{"compound": "zinc-blende ZnSe", "space_group": "No. 216", "system": "substitutional Ni impurity at the Zn site", "method": "HSE06", "(0/−) CTL above the VBM [eV]": 1.82, "(0/−) CTL below the CBM [eV]": 0.59, "observed": "ZnSe (F-43m): defect level above the valence band = 1.85 eV (for Ni, acceptor (-/0), substitutional on cation site), defect level above the valence band = 1.85 eV (for Ni, single acceptor (0/-))"}
{"compound": "ordered ZnSn0.5Si0.5N2", "space_group": "No. 31", "system": "vacancy on the Zn sublattice", "method": "r2SCAN with HSE06 band edges", "(−/2−) CTL above the VBM [eV]": 1.28, "(−/2−) CTL below the CBM [eV]": 1.27}
{"compound": "AlVO4", "space_group": "No. 12", "system": "Al-on-vanadium antisite defect", "method": "r2SCAN with HSE06 band edges", "(+/−) CTL above the VBM [eV]": 1.44, "(+/−) CTL below the CBM [eV]": 2.44, "(−/2−) CTL above the VBM [eV]": 2.34, "(−/2−) CTL below the CBM [eV]": 1.53}
{"compound": "HgGa4As4Se", "space_group": "No. 160", "system": "substitutional Mn impurity at the Ga site, 3a (0, 0, 0.8)", "method": "r2SCAN+rVV10 with HSE06 band edges", "(0/−) CTL above the VBM [eV]": 0.11, "(0/−) CTL below the CBM [eV]": 0.88}
{"compound": "ordered Mg0.5Cd0.5SiP2", "space_group": "No. 82", "system": "substitutional As impurity at the Si site, Wyckoff position 2d (0, 0.5, 0.75)", "method": "r2SCAN with HSE06 band edges", "(+/0) CTL above the VBM [eV]": 1.61, "(+/0) CTL below the CBM [eV]": 0.50, "(0/−) CTL above the VBM [eV]": 1.99, "(0/−) CTL below the CBM [eV]": 0.12}
{"compound": "antifluorite Mg2Ge", "space_group": "Fm-3m", "system": "Li on Mg's site", "method": "DD-RSH-CAM", "(0/−) CTL above the VBM [eV]": 0.02, "(0/−) CTL below the CBM [eV]": 0.46}
{"compound": "ordered AgIn0.5Al0.5O2", "space_group": "No. 164", "system": "substitutional Si impurity at the Al site", "method": "r2SCAN with HSE06 band edges", "remark": "further charges may be stable", "(+/0) CTL above the VBM [eV]": 1.99, "(+/0) CTL below the CBM [eV]": 0.06}
{"compound": "SiN2", "space_group": "No. 205", "system": "interstitial H atom", "method": "r2SCAN with HSE06 band edges", "(+/−) CTL above the VBM [eV]": 2.59, "(+/−) CTL below the CBM [eV]": 4.14}
{"compound": "ZrO2", "space_group": "P42/nmc", "system": "interstitial Na", "method": "r2SCAN with HSE06 band edges", "remark": "further charges may be stable", "(+/0) CTL above the VBM [eV]": 5.24, "(+/0) CTL below the CBM [eV]": 0.46}
{"compound": "MgPdPt2O6", "space_group": "No. 65", "system": "substitutional Li impurity at the Mg site", "method": "HSE06", "(0/−) CTL above the VBM [eV]": 0.12, "(0/−) CTL below the CBM [eV]": 2.05}
{"compound": "Tb3CuSnS7", "space_group": "P63", "system": "Nd on Tb's site", "method": "r2SCAN with HSE06 band edges", "remark": "further charges may be stable; 4f levels left out", "(+/0) CTL above the VBM [eV]": 0.17, "(+/0) CTL below the CBM [eV]": 2.40}
{"compound": "wurtzite AlN", "space_group": "No. 186", "system": "substitutional Si impurity at the Al site", "method": "HSE06", "(+/−) CTL above the VBM [eV]": 5.54, "(+/−) CTL below the CBM [eV]": 0.06}
{"compound": "ordered Hg0.125Cd0.875Te", "space_group": "No. 216", "system": "vacancy on the Cd sublattice, Wyckoff site 24g, x = 0.0, y = 0.25, z = 0.25", "method": "HSE06", "(2+/0) CTL above the VBM [eV]": 0.09, "(2+/0) CTL below the CBM [eV]": 1.19, "(0/2−) CTL above the VBM [eV]": 0.56, "(0/2−) CTL below the CBM [eV]": 0.71}
{"compound": "In2O3 glass", "system": "O self-interstitial, mean value for the sites sampled", "method": "HSE06", "remark": "this method failed its lab check; a learned potential made the glass; often metastable", "(0/−) CTL above the VBM [eV]": 2.60, "(0/−) CTL below the CBM [eV]": -0.48}
{"compound": "CuAlBr4", "space_group": "No. 112", "system": "substitutional Ti impurity at the Al site", "method": "r2SCAN+rVV10 with HSE06 band edges", "(+/0) CTL above the VBM [eV]": 1.31, "(+/0) CTL below the CBM [eV]": 2.67, "(0/−) CTL above the VBM [eV]": 2.96, "(0/−) CTL below the CBM [eV]": 1.02}
{"compound": "hexagonal La2O3", "space_group": "P-3m1", "system": "Si on La's site next to Si on La's site", "method": "PBE0", "remark": "the host may rearrange around Si_La–Si_La(-2)", "(0/2−) CTL above the VBM [eV]": 4.95}
{"compound": "NaCdAs", "space_group": "No. 62", "system": "substitutional Ho impurity at the Na site", "method": "r2SCAN with HSE06 band edges", "remark": "further charges may be stable; 4f levels left out", "(2+/+) CTL above the VBM [eV]": 0.23, "(2+/+) CTL below the CBM [eV]": 0.01, "(+/0) CTL above the VBM [eV]": 0.23, "(+/0) CTL below the CBM [eV]": 0.00}
{"compound": "orthorhombic YF3", "space_group": "No. 62", "system": "Y self-interstitial", "method": "HSE06", "(3+/2+) CTL above the VBM [eV]": 7.01, "(3+/2+) CTL below the CBM [eV]": 3.24, "(2+/+) CTL above the VBM [eV]": 7.74, "(2+/+) CTL below the CBM [eV]": 2.50, "(+/0) CTL above the VBM [eV]": 8.25, "(+/0) CTL below the CBM [eV]": 2.00}
{"compound": "Sr2YAlTe5", "space_group": "No. 36", "system": "Y-on-Sr antisite defect, 4a (0, 0.12, 0.36)", "method": "HSE06", "remark": "further charges may be stable", "(+/0) CTL above the VBM [eV]": 1.73, "(+/0) CTL below the CBM [eV]": 0.03}
{"compound": "BaYCuTe3", "space_group": "No. 63", "system": "vacancy on the Cu sublattice", "method": "r2SCAN+rVV10 with HSE06 band edges", "(0/−) CTL above the VBM [eV]": 0.02, "(0/−) CTL below the CBM [eV]": 1.14}
{"compound": "Ag2HgSiS4", "space_group": "No. 31", "system": "substitutional P impurity at the Si site", "method": "r2SCAN with HSE06 band edges", "(+/0) CTL above the VBM [eV]": 1.64, "(+/0) CTL below the CBM [eV]": 0.02}
{"compound": "Sr3W2O9", "space_group": "No. 15", "system": "W-on-Sr antisite defect, 4e (0, 0.24, 0.25)", "method": "HSE06", "(4+/3+) CTL above the VBM [eV]": 3.12, "(4+/3+) CTL below the CBM [eV]": 1.17}
{"compound": "ZnGa2S4", "space_group": "No. 111", "system": "substitutional Li impurity at the Zn site", "method": "DD-RSH-CAM", "remark": "further charges may be stable", "(0/−) CTL above the VBM [eV]": 0.86, "(0/−) CTL below the CBM [eV]": 2.89}
{"compound": "C10H18N2O8Zn", "space_group": "No. 14", "system": "vacancy on the H sublattice, 4e (0.53, 0.16, 0.41)", "method": "HSE06", "(+/0) CTL above the VBM [eV]": 0.83, "(+/0) CTL below the CBM [eV]": 3.77, "(0/−) CTL above the VBM [eV]": 3.96, "(0/−) CTL below the CBM [eV]": 0.64}
{"compound": "C17H16N2", "space_group": "P-1", "system": "O on N's site, site 2i at 0.17 0.87 0.19", "method": "r2SCAN+rVV10 with HSE06 band edges", "(+/0) CTL above the VBM [eV]": 0.92, "(+/0) CTL below the CBM [eV]": 2.66, "(0/−) CTL above the VBM [eV]": 3.33, "(0/−) CTL below the CBM [eV]": 0.25}
{"compound": "Li(NH3)BH4", "space_group": "No. 62", "system": "vacancy on the H sublattice, Wyckoff position 4c at (0.26, 0.25, 0.95)", "method": "r2SCAN+rVV10 with HSE06 band edges", "(+/0) CTL above the VBM [eV]": 4.48, "(+/0) CTL below the CBM [eV]": 2.90, "(0/−) CTL above the VBM [eV]": 5.80, "(0/−) CTL below the CBM [eV]": 1.58}
{"compound": "Si2N2O glass", "system": "substitutional As impurity at the O site, mean value for the sites sampled", "method": "HSE06", "remark": "this method failed its lab check in oxides; a learned potential made the glass", "(+/0) CTL above the VBM [eV]": 1.47, "(+/0) CTL below the CBM [eV]": 3.21, "(0/−) CTL above the VBM [eV]": 2.16, "(0/−) CTL below the CBM [eV]": 2.52, "(+/−) CTL above the VBM [eV]": 1.82, "(+/−) CTL below the CBM [eV]": 2.87}
{"compound": "MgSnAsP", "space_group": "No. 24", "system": "substitutional O impurity at the As site", "method": "r2SCAN+rVV10 with HSE06 band edges", "(+/0) CTL above the VBM [eV]": 0.58, "(+/0) CTL below the CBM [eV]": 1.14, "(0/−) CTL above the VBM [eV]": 0.91, "(0/−) CTL below the CBM [eV]": 0.80}
{"compound": "CaF2", "space_group": "No. 225", "system": "calcium divacancy", "method": "HSE06", "remark": "the host may rearrange around v_Ca–v_Ca(-1); the host may rearrange around v_Ca–v_Ca(-2)", "(−/2−) CTL above the VBM [eV]": 1.77, "(−/2−) CTL below the CBM [eV]": 7.68}
{"compound": "Ag5(PO4)Se", "space_group": "No. 129", "system": "substitutional Cl impurity at the O site", "method": "r2SCAN with HSE06 band edges", "remark": "further charges may be stable", "(+/0) CTL above the VBM [eV]": 1.33, "(+/0) CTL below the CBM [eV]": 0.02}
{"compound": "BaPd(PO4)2", "space_group": "No. 12", "system": "vacancy on the O sublattice, 4i site at (0.32, 0, 0.88)", "method": "HSE06", "remark": "further charges may be stable", "(2+/+) CTL above the VBM [eV]": 0.68, "(2+/+) CTL below the CBM [eV]": 1.93}
{"compound": "Mg3BiN", "space_group": "Pm-3m", "system": "O on Bi's site", "method": "HSE06", "(+/0) CTL above the VBM [eV]": 1.04, "(+/0) CTL below the CBM [eV]": 0.23, "(0/−) CTL above the VBM [eV]": 1.25, "(0/−) CTL below the CBM [eV]": 0.01}